[r2SCAN+U] β-FeSO₄, at 300 K: lattice thermal conductivity along the a axis within a single 100 nm grain = 2.3 W m-1 K-1, grain-interior phonon thermal conductivity parallel to b at 100 nm grain size = 2.0 W m-1 K-1, intragrain lattice thermal conductivity along c for a grain size of 100 nm = 1.9 W m-1 K-1
[r2SCAN+rVV10] Ge2Te3 (P-31m), at 300 K: lattice thermal conductivity along the a axis within a single 100 nm grain = 1.7 W m-1 K-1, grain-interior phonon thermal conductivity parallel to b at 100 nm grain size = 1.7 W m-1 K-1, intragrain lattice thermal conductivity along c for a grain size of 100 nm = 0.57 W m-1 K-1
[r2SCAN+U] ZnInMoF₆ (P312), at 300 K: lattice thermal conductivity along the a axis within a single 100 nm grain = 1.1 W m-1 K-1, grain-interior phonon thermal conductivity parallel to b at 100 nm grain size = 1.1 W m-1 K-1, intragrain lattice thermal conductivity along c for a grain size of 100 nm = 0.46 W m-1 K-1
[r²SCAN] FeAl₃ (P4₂/mnm), at 600 K: lattice thermal conductivity along the a axis within a single 100 nm grain = 3.6 W m-1 K-1, grain-interior phonon thermal conductivity parallel to b at 100 nm grain size = 3.6 W m-1 K-1, intragrain lattice thermal conductivity along c for a grain size of 100 nm = 2.9 W m-1 K-1
[r2SCAN+rVV10] WMoTe3Se (P-6m2), at 300 K: lattice thermal conductivity along the a axis within a single 100 nm grain = 14 W m-1 K-1, grain-interior phonon thermal conductivity parallel to b at 100 nm grain size = 14 W m-1 K-1, intragrain lattice thermal conductivity along c for a grain size of 100 nm = 0.37 W m-1 K-1
[r2SCAN+rVV10] K₃CeY₂Se₆ (C2/m), at 600 K: lattice thermal conductivity along the a axis within a single 100 nm grain = 1.9 W m-1 K-1, grain-interior phonon thermal conductivity parallel to b at 100 nm grain size = 1.8 W m-1 K-1, intragrain lattice thermal conductivity along c for a grain size of 100 nm = 0.99 W m-1 K-1
[r2SCAN+rVV10] LuOI (P4/nmm), at 300 K: lattice thermal conductivity along the a axis within a single 100 nm grain = 5.4 W m-1 K-1, grain-interior phonon thermal conductivity parallel to b at 100 nm grain size = 5.4 W m-1 K-1, intragrain lattice thermal conductivity along c for a grain size of 100 nm = 0.34 W m-1 K-1
[r2SCAN+U] BaSrMnO₄ (I4mm), at 600 K: lattice thermal conductivity along the a axis within a single 100 nm grain = 3.3 W m-1 K-1, grain-interior phonon thermal conductivity parallel to b at 100 nm grain size = 3.3 W m-1 K-1, intragrain lattice thermal conductivity along c for a grain size of 100 nm = 1.4 W m-1 K-1
[r2SCAN+rVV10] HgCd₂Se₃ (Cc), at 300 K: lattice thermal conductivity along the a axis within a single 100 nm grain = 0.58 W m-1 K-1, grain-interior phonon thermal conductivity parallel to b at 100 nm grain size = 0.51 W m-1 K-1, intragrain lattice thermal conductivity along c for a grain size of 100 nm = 0.61 W m-1 K-1
[r2SCAN+rVV10] PbTiO3 (R-3), at 300 K: lattice thermal conductivity along the a axis within a single 100 nm grain = 4.5 W m-1 K-1, grain-interior phonon thermal conductivity parallel to b at 100 nm grain size = 4.5 W m-1 K-1, intragrain lattice thermal conductivity along c for a grain size of 100 nm = 1.0 W m-1 K-1
[r2SCAN+rVV10] CaAl₄Te₇ (Pmn2₁), at 300 K: lattice thermal conductivity along the a axis within a single 100 nm grain = 0.69 W m-1 K-1, grain-interior phonon thermal conductivity parallel to b at 100 nm grain size = 1.2 W m-1 K-1, intragrain lattice thermal conductivity along c for a grain size of 100 nm = 1.2 W m-1 K-1
[r2SCAN+rVV10] Ca₂CdAs₂ (Cmc2₁), at 600 K: lattice thermal conductivity along the a axis within a single 100 nm grain = 1.1 W m-1 K-1, grain-interior phonon thermal conductivity parallel to b at 100 nm grain size = 0.69 W m-1 K-1, intragrain lattice thermal conductivity along c for a grain size of 100 nm = 0.78 W m-1 K-1
[r²SCAN] SrHgO₂ (R3̄m), at 600 K: lattice thermal conductivity along the a axis within a single 100 nm grain = 3.0 W m-1 K-1, grain-interior phonon thermal conductivity parallel to b at 100 nm grain size = 3.0 W m-1 K-1, intragrain lattice thermal conductivity along c for a grain size of 100 nm = 5.2 W m-1 K-1
[r2SCAN+rVV10] Rb₂Te₅ (C2/m), at 300 K: lattice thermal conductivity along the a axis within a single 100 nm grain = 0.72 W m-1 K-1, grain-interior phonon thermal conductivity parallel to b at 100 nm grain size = 0.53 W m-1 K-1, intragrain lattice thermal conductivity along c for a grain size of 100 nm = 0.76 W m-1 K-1
[r²SCAN] K₂Ti(IO₃)₆ (R3̄), at 300 K: lattice thermal conductivity along the a axis within a single 100 nm grain = 1.2 W m-1 K-1, grain-interior phonon thermal conductivity parallel to b at 100 nm grain size = 1.2 W m-1 K-1, intragrain lattice thermal conductivity along c for a grain size of 100 nm = 1.1 W m-1 K-1
[r2SCAN+rVV10] NbO₂I (Pnma), at 600 K: lattice thermal conductivity along the a axis within a single 100 nm grain = 0.45 W m-1 K-1, grain-interior phonon thermal conductivity parallel to b at 100 nm grain size = 4.5 W m-1 K-1, intragrain lattice thermal conductivity along c for a grain size of 100 nm = 5.5 W m-1 K-1
[r²SCAN] Ga₂O(PO₄) (P1̄), at 600 K: lattice thermal conductivity along the a axis within a single 100 nm grain = 1.9 W m-1 K-1, grain-interior phonon thermal conductivity parallel to b at 100 nm grain size = 1.3 W m-1 K-1, intragrain lattice thermal conductivity along c for a grain size of 100 nm = 1.7 W m-1 K-1